DFT (r2SCAN) run on Al1 Ca1 Cu1 (#62) finished: volume = 19.7 Å³ per atom
r2SCAN+rVV10 with HSE06 band edges run on I-42d AgInTe2(110) on a Fd-3m C(100) substrate finished: valence offset (film less substrate) = 0.56 eV, conduction offset (film less substrate) = -3.95 eV
DFT (r2SCAN) run on Ba5 Ca2 Nb3 O15 (#87) finished: formation energy = -3.14 eV per atom
DFT (r2SCAN) run on Ca1 In4 O8 Y1 (#160) finished: mean Bader charge (Ca) = 1.59 e, mean Bader charge (Y) = 2.23 e, mean Bader charge (In) = 1.78 e, mean Bader charge (O) = -1.37 e
r2SCAN+U run on AgFeO2 (C2/c) finished: electron mass (at 7° from the normal to the bc plane) = 0.90 m_e, electron mass (along b) = 1.4 m_e, electron mass (at 7° from c) = 2.7 m_e
DFT (r2SCAN) run on magnesium carbodiimide (#166), -3% [11-20] uniaxial strain, lateral dimensions fixed finished: energy relative to the unstrained cell = 5.653 meV/atom, uniaxial stress, positive in tension = -5.293 GPa
DFT (r2SCAN) run on Na2Cu2Si4O11 (P-1), (010) surface, ending in Na over O and Si finished: surface energy = 0.75 J/m²
r2SCAN+rVV10 shifted to the HSE06 gap run on Cl4 Cs2 F2 Ta1 (#12) finished: computed onset above band gap = 0.35 eV, onset of direct absorption at 10 per μm = 2.87 eV, direct absorption at 589 nm = 0.00 per μm, efficiency of an ideal solar cell 0.5 μm thick by direct absorption = 2.1 %
DFT (r2SCAN) run on Sr(Gd0.375Y0.625)2O4 (#62), random mixed crystal finished: mean sizes of spin moments in atomic spheres (Gd) = 6.84 μB
r2SCAN with HSE06 band edges run on Cu2 Mg1 S4 Si1 (#31), Co dopant on a Mg site finished: zero phonon line (hole capture at charge -1) = 1.91 eV, relaxation energy (hole capture at charge -1) = 0.18 eV, mean phonon energy (hole capture at charge -1) = 34 meV, lower bound on the Huang Rhys factor (hole capture at charge -1) = 5.4, classical barrier to nonradiative capture (hole capture at charge -1) = 4.05 eV, emission peak if radiative (hole capture at charge -1) = 1.73 eV
DFT-PBEsol run on Nb1 Ta2 W8 (#12) finished: formation energy = -0.08 eV per atom
DFT (r2SCAN) run on Mg1 S2 Se1 Zn2 (#119), [110]–[001] shear strain: +0.75% finished: mean lattice thermal conductivity at 300 K = 11.87 W/(m K), lattice thermal conductivity across the c axis at 300 K = 13.12 W/(m K), mean lattice thermal conductivity at 300 K with a single isotope of each element = 12.27 W/(m K)
DFT (r2SCAN) run on sodium monosulfide (#194) finished: electrons per atom (filled shells, S 3p) = 5.4, band centre from the valence band top (filled shells, S 3p) = -1.38 eV
r2SCAN+rVV10 run on Br1 H1 Pb1 Se1 (#12) finished: energy above hull = 27 meV/atom, cohesive energy = 2.95 eV/atom, density = 6.00 g/cm³, formation energy with spin-orbit coupling = -0.483 eV/atom
hybrid DFT (HSE06) run on Cr1 O6 W1 Zn2 (#14) finished: sizes of the largest moments within atomic spheres (Cr) = 2.52 μB, sizes of the largest moments within atomic spheres (W) = 0.44 μB
B3PW91 run on ordered Zn0.5Hg0.5S0.25Se0.75 (#156) finished: computed smallest direct gap = 1.111 eV